AcRuIrGe2 (No. 119) by r2SCAN meta-GGA -> energy above hull (E_hull) 0.0 meV atom⁻¹, E_coh 5.72 eV atom⁻¹, total DOS at the Fermi energy 0.44 per eV per atom, bare Sommerfeld coefficient 5.15 mJ/(mol K²), mass per unit volume 11.18 g/cm^3, formation energy E_f calculated with spin–orbit coupling (SOC) -0.772 eV atom⁻¹